Computed values

Compound, Symmetry, Functional, Remark, Result
alpha-CrHgO4, -, r2SCAN+U, -, volume of the unit cell (24 atoms) 346.8 Å³
diamond cubic Si, -, revTPSS, -, unit cell volume 160.8 Å³; number of atoms in the cell 8
Hf3Sc2N4, No. 164, BEEF-vdW, -, volume of the unit cell (9 atoms) 116.2 Å³
ZnRbCl3, No. 36, r2SCAN+rVV10, -, volume of the conventional unit cell 547.8 Å³; number of formula units Z 4; volume per atom 27.39 Å³
Ga4Cu2NiSr, No. 166, SevenNet-0 (machine-learned potential), -, "unit cell volume (hexagonal axes, Z = 3) 413.5 Å³; volume per atom 17.23 Å³"
GeSi2H, No. 164, r2SCAN+rVV10, -, unit cell volume 148.2 Å³; number of formula units Z 2
Ta2O5, No. 59, PET-OMAD-S (machine-learned potential), doubtful, conventional cell volume 192.9 Å³; number of formula units Z 2; volume per atom 13.78 Å³
ZnK2H2O, No. 63, r2SCAN meta-GGA, -, unit cell volume (24 atoms) 439.2 Å³
ScAgSSe, No. 9, PET-OMat-S (machine-learned potential), -, unit cell volume (Z = 4) 420.2 Å³
U3P2Se, No. 12, r2SCAN meta-GGA, -, volume of the unit cell 286.0 Å³; number of formula units Z 2
MgGeP2, No. 26, HSE06 hybrid DFT, -, volume of the conventional unit cell (8 atoms) 176.6 Å³; volume per atom 22.08 Å³
zincblende ZnTe, -, r2SCAN meta-GGA, -, volume of the unit cell (Z = 4) 228.6 Å³; volume per atom 28.57 Å³
MnBr, No. 11, r2SCAN+U+rVV10, -, unit cell volume 101.1 Å³; number of formula units Z 2
MnNiO3, No. 204, r2SCAN meta-GGA, -, volume of the unit cell (40 atoms) 369.6 Å³
ScY4LaO9, No. 8, DFT (PBEsol), -, volume of the conventional unit cell 404.7 Å³; number of formula units Z 2
CuThSiTe, No. 129, r2SCAN meta-GGA, -, conventional cell volume (8 atoms) 181.1 Å³
InHf2S3, No. 164, PET-OMat-S (machine-learned potential), -, unit cell volume 133.6 Å³; number of formula units Z 1
PdLaAs, No. 187, r2SCAN meta-GGA, -, unit-cell volume 67.56 Å³; number of atoms in the cell 3
Ga2MgSiN4, No. 121, r2SCAN meta-GGA, -, conventional cell volume (16 atoms) 175.2 Å³
Cu3Au-type InPt3, -, AM05, -, unit cell volume (Z = 1) 63.27 Å³
PbSn2ZnSe3S, Cm, PBEsol0+SOC, -, cell volume V (Z = 2) 427.6 Å³; volume per atom 26.72 Å³
Cs2OsO2Cl4, I4/mmm, r2SCAN+rVV10, -, cell volume V 493.4 Å³; number of formula units Z 2
Pb2Tl2Te3, No. 166, r2SCAN+rVV10, -, "unit cell volume (hexagonal axes, Z = 3) 740.0 Å³"
Bi2PrZn3, No. 164, MACE-MPA-0 (machine-learned potential), -, conventional cell volume 145.8 Å³; number of atoms in the cell 6; volume per atom 24.29 Å³